First-principles data

Calculations on the La-Ag-Al compound LaAgAl [Imm2, No. 44] with DFT (r2SCAN) (remark: metallic, and in good metals electrons carry most of the heat) yield a bulk/shear modulus ratio of 2.31, a compressional wave velocity of 3.97 km s⁻¹, a speed of sound (transverse waves) of 2.08 km s⁻¹, a Debye sound velocity vD of 2.33 km s⁻¹, a ΘD of 240 K and a minimum lattice thermal conductivity of 0.54 W/(m·K).

With DFT (r2SCAN), we obtain for the Rh-Ir-Pt compound Rh2IrPt [P4/mmm, No. 123] (remark: metallic, and in good metals electrons carry most of the heat) a bulk/shear modulus ratio of 1.90, a compressional wave velocity of 5.44 km s⁻¹, a speed of sound (transverse waves) of 3.03 km s⁻¹, a Debye sound velocity vD of 3.37 km s⁻¹, a ΘD of 414 K and a minimum lattice thermal conductivity of 1.1 W/(m·K).

Calculations on RbLa2C6O6N6Cl [P63/m, No. 176] with DFT (r2SCAN) yield a bulk/shear modulus ratio of 2.25, a compressional wave velocity of 5.06 km s⁻¹, a speed of sound (transverse waves) of 2.67 km s⁻¹, a Debye sound velocity vD of 2.99 km s⁻¹, a ΘD of 375 K and a minimum lattice thermal conductivity of 1.0 W/(m·K).

Calculations on olivine LiFeAsO4 with r2SCAN+U yield a bulk/shear modulus ratio of 2.03, a compressional wave velocity of 5.90 km s⁻¹, a speed of sound (transverse waves) of 3.21 km s⁻¹, a Debye sound velocity vD of 3.59 km s⁻¹, a ΘD of 477 K and a minimum lattice thermal conductivity of 1.4 W/(m·K).

Calculations on the zirconium gallium phosphide Zr2GaP [Cmcm, No. 63] with DFT (r2SCAN) (remark: metallic, and in good metals electrons carry most of the heat) yield a bulk/shear modulus ratio of 1.99, a compressional wave velocity of 5.88 km s⁻¹, a speed of sound (transverse waves) of 3.23 km s⁻¹, a Debye sound velocity vD of 3.60 km s⁻¹, a ΘD of 402 K and a minimum lattice thermal conductivity of 0.97 W/(m·K).

Calculations on Bi(SO4)F [C2/m, No. 12] with DFT (r2SCAN) yield a bulk/shear modulus ratio of 4.05, a compressional wave velocity of 4.15 km s⁻¹, a speed of sound (transverse waves) of 1.79 km s⁻¹, a Debye sound velocity vD of 2.02 km s⁻¹, a ΘD of 246 K and a minimum lattice thermal conductivity of 0.72 W/(m·K).

With r2SCAN+rVV10, we obtain for the cesium neodymium copper selenide CsNd2CuSe4 [Cmcm, No. 63] a bulk/shear modulus ratio of 1.87, a compressional wave velocity of 3.78 km s⁻¹, a speed of sound (transverse waves) of 2.11 km s⁻¹, a Debye sound velocity vD of 2.35 km s⁻¹, a ΘD of 229 K and a minimum lattice thermal conductivity of 0.48 W/(m·K).

With DFT (r2SCAN), we obtain for Ti5Co6Pd [Cmmm] (remark: metallic, and in good metals electrons carry most of the heat) a bulk/shear modulus ratio of 2.13, a compressional wave velocity of 6.08 km s⁻¹, a speed of sound (transverse waves) of 3.27 km s⁻¹, a Debye sound velocity vD of 3.65 km s⁻¹, a ΘD of 460 K and a minimum lattice thermal conductivity of 1.3 W/(m·K).